Computed values

## tetragonal PtAu2 (I4/mmm)
HSE06 results
density of states within about 0.2 eV of the Fermi level: 0.308 states/eV per atom
mean Fermi velocity: 11.23 10⁵ m/s

## orthorhombic Hf2MoN (Immm)
r²SCAN+SOC results
density of states within about 0.2 eV of the Fermi level: 0.627 states/eV per atom
mean Fermi velocity: 2.932 10⁵ m/s

## tetragonal TiFe2CoNi (P4mm)
r²SCAN results
density of states within about 0.2 eV of the Fermi level: 0.843 states/eV per atom
spin polarisation near the Fermi level: -65.11 %
largest spin moment on one atom: 3.126 μB

## YRh2Sn (I4/mmm), +4.5% shear strain between [110] and [001]
PBEsol results
density of states within about 0.2 eV of the Fermi level: 0.382 states/eV per atom
mean Fermi velocity: 5.476 10⁵ m/s
energy relative to the unstrained cell: 7.908 meV/atom
shear stress: 3.159 GPa

## hexagonal Al5Si(10-10) slab (P-62m), 8.4 Å film
PBEsol results
density of states within about 0.2 eV of the Fermi level: 0.439 states/eV per atom

## orthorhombic SrAuSn2 (Cmcm), +2% uniaxial strain along [100], other dimensions held
PBEsol results
density of states within about 0.2 eV of the Fermi level: 0.358 states/eV per atom
energy relative to the unstrained cell: 1.679 meV/atom
uniaxial stress, positive in tension: 1.208 GPa

## tetragonal Zr4MoIr3 (I4/mmm)
HSE06 results
density of states within about 0.2 eV of the Fermi level: 0.305 states/eV per atom

## tetragonal TiIr2In (I4/mmm)
BLYP results
density of states within about 0.2 eV of the Fermi level: 0.319 states/eV per atom
mean Fermi velocity: 6.326 10⁵ m/s

## Zr3TaSe8 (R-3m), sheet, 2 layers
HSE06+D3(BJ) results
density of states within about 0.2 eV of the Fermi level: 0.320 states/eV per atom

## cubic MgSc2Ir (Fm-3m)
PBEsol results
density of states within about 0.2 eV of the Fermi level: 0.805 states/eV per atom
mean Fermi velocity: 2.914 10⁵ m/s
Drude plasma energy (mean over directions): 3.557 eV
resistivity times mean free path, ρλ (mean over directions): 12.63 10⁻¹⁶ Ω m²

## monoclinic Ca3Zn2As4 (C2/m)
SOGGA results
density of states within about 0.2 eV of the Fermi level: 0.147 states/eV per atom

## Co3PtN (Pm-3m), +1% biaxial strain in the (001) plane
r²SCAN+rVV10 results
density of states within about 0.2 eV of the Fermi level: 0.772 states/eV per atom
spin polarisation near the Fermi level: -80.26 %
largest spin moment on one atom: 1.802 μB

## orthorhombic Nb2WCo4Pt (Pmmm)
r²SCAN results
density of states within about 0.2 eV of the Fermi level: 0.740 states/eV per atom

## tetragonal Sc5Pt4Si (P4/mmm)
r²SCAN results
remark: doubtful
density of states within about 0.2 eV of the Fermi level: 0.467 states/eV per atom

## tetragonal Ir2PtAl3 (P4/mmm)
HSE12 results
density of states within about 0.2 eV of the Fermi level: 0.137 states/eV per atom

## orthorhombic Zr3PbO (Cmcm)
AM05 results
density of states within about 0.2 eV of the Fermi level: 0.744 states/eV per atom